Computed values

V3Ag2 (I4/mmm, no. 139), substitutional titanium on the vanadium site (Ti_{V}) (8-fold site), 1-in-15 replacement by MS-PBEl => DOS near EF (about ±0.4 eV) 0.818 states/eV per atom